First-principles data

When AlSiCN in P3m1 (-1.6% uniaxial strain along [11-20]) is calculated with DD-r2SCANH, the theoretical band gap is 4.8 eV.